At the r2SCAN meta-GGA level, 18H-SiC in P3m1 (at 600 K) shows an ω at 50% κph accumulation of 212 cm-1 and an ω at 90% κph accumulation of 381 cm-1. At the r2SCAN+rVV10 level, a-SiMgON (23.5 at.% Si, 20.8 at.% Mg, 31.8 at.% O and 24 at.% N) (remark: a learned potential made the glass) shows a dens. of 2.87 g/cm^3. According to DD-RSH-CAM, the selenium vacancy in tetragonal Ag2 Be1 Se4 Si1 in I-4, #82 has a charge-state transition level (2+/0) referenced to the VBM of 0.98 eV, a charge-state transition level (2+/0) under the CBM of 1.92 eV, a charge-state transition level (0/−) referenced to the VBM of 2.52 eV, a charge-state transition level (0/−) under the CBM of 0.38 eV, a charge-state transition level (−/2−) referenced to the VBM of 2.64 eV and a charge-state transition level (−/2−) under the CBM of 0.26 eV. At the r2SCAN meta-GGA level, tetragonal Nd1 Ru1 Si1 in P4/nmm, #129 shows a reflectance dip wavelength of 640 nm and a reflectance at the dip minimum of 40 %. According to r2SCAN+U+rVV10, orthorhombic Br2 Mo1 O1 in Immm, #71 has a ΔHf of -1.16 eV/atom. According to r2SCAN meta-GGA, rhombohedral LaC3O6H3 in R3m, #160 has a computed smallest valence-to-conduction band gap at the same k-point of 4.788 eV. According to r2SCAN meta-GGA, monoclinic Co1 Ni1 Sb4 in P2/m, #10 has an elastic constant C44 of 48.0 GPa, an elastic constant C55 of 89.6 GPa, an elastic constant C66 of 79.8 GPa, an elastic constant C15 of -1.8 GPa, an elastic constant C25 of -2.5 GPa and an elastic constant C35 of 0.8 GPa. According to r2SCAN meta-GGA, Ti3MoGa4 in Pmn21 has a Ti 3d projected DOS at the Fermi level (states/eV per Ti atom) of 0.96, a Mo 4d projected DOS at the Fermi level (states/eV per Mo atom) of 0.64, a Ga 4s projected DOS at the Fermi level (states/eV per Ga atom) of 0.016 and a Ga 4p projected DOS at the Fermi level (states/eV per Ga atom) of 0.16. At the r2SCAN meta-GGA level, Ca2CeHfN4 in P2/m shows a conduction-band effective mass along b of 0.40 m0, an effective electron mass at 2° to the [101] direction of 0.42 m0 and an effective electron mass at 2° to the [10−1] direction of 3.5 m0. At the r2SCAN meta-GGA level, orthorhombic Fe1 K1 Na2 O3 in Pnma, #62 shows a max. atomic moment of 3.50 μ_B, a μ_0M_s of 0.00 T and an energy advantage of parallel spin alignment over the best alternative arrangement of -231 meV per magnetic atom. At the r2SCAN meta-GGA level, orthorhombic Cu2 Ga9 Y3 in Immm, #71 shows an imaginary part of the dielectric constant due to interband transitions at 3 eV of 20 and an imaginary part of the dielectric constant due to interband transitions at 5 eV of 7.9. At the DFT (PBEsol) level, trigonal Au1 Cu2 Sn2 in P3m1, #156 (at 3 gigapascals) shows a minimum optical phonon frequency ω_min at the Γ point (imaginary modes negative) of 49.91 cm-1. At the r2SCAN shifted to the HSE06 gap level, monoclinic K1 O4 Pa1 Rb2 in P2/m, #10 shows a refractive index at 589 nm in a direction 54° from the a axis of 1.75, a refractive index along the b axis at 589 nm of 1.82 and a refractive index n for 589 nm light polarised at 33° to the c axis of 1.87. According to r2SCAN meta-GGA, orthorhombic Ga1 Ru5 Sc6 in Immm, #71 has an elastic constant C11 of 224 GPa, an elastic constant C12 of 90.4 GPa, an elastic constant C13 of 105 GPa, an elastic constant C22 of 233 GPa, an elastic constant C23 of 94.0 GPa and an elastic constant C33 of 226 GPa. At the r2SCAN meta-GGA level, monoclinic Mg3 Mn4 S8 in C2/m, #12 shows a density of states at the Fermi level of 0.17 per eV per atom. At the r2SCAN meta-GGA level, MgMnC2O6 in R-3 (-1.5% biaxial strain in the (10-10) plane) shows a magnetization M of 0.50 Bohr magnetons per atom. At the r2SCAN with HSE06 band edges level, boron substituting for nitrogen in w-AlN shows an unpaired electron count at charge -2 of 0.00. According to r2SCAN meta-GGA, tetragonal Cu2 Ga2 Hf1 Pd2 Zr1 in P-4m2, #115 has a principal EFG component Vzz at the Hf site of 2.40 ×10²¹ V/m², a Hf-site field-gradient asymmetry parameter of 0.00, a modulus of the hafnium nuclear quadrupole coupling e²Qq/h of 195 MHz, a highest Hf NQR frequency of 41.9 MHz, a principal EFG component Vzz at the Zr site of 0.04 ×10²¹ V/m² and a principal EFG component Vzz at the Pd site of -0.53 ×10²¹ V/m². According to r2SCAN meta-GGA, La2Pt3InGa4 in P-4m2 has a density of states at the Fermi level of 0.49 per eV per atom. According to r2SCAN meta-GGA, monoclinic Am1 K3 O8 P2 in P21/m, #11 has an Am-projected spin moment magnitude from a calculation with spin-orbit coupling of 5.27 μ_B and a total spin mag. moment incl. SO coupling of 5.83 μB per formula unit. At the PET-OMat-S (machine-learned potential) level, C15 TaV2 (-2% [110] uniaxial strain) shows a minimum optical phonon frequency ω_min at the Γ point (imaginary modes negative) of 146.0 cm-1. According to r2SCAN+rVV10, tetragonal Ba1 Ca2 O1 Sb2 Sr1 in I4mm, #107 has a conduction-band effective mass of 0.23 m0. At the r2SCAN meta-GGA level, tetragonal Al1 Li2 O4 Tl1 in I-42m, #121 shows a r2SCAN gap without SOC of 1.97 eV. At the SOGGA level, NbW2Mo4 in C2/m (at 16 GPa) shows a DOS near EF (about ±0.2 eV) of 0.476 states/eV per atom.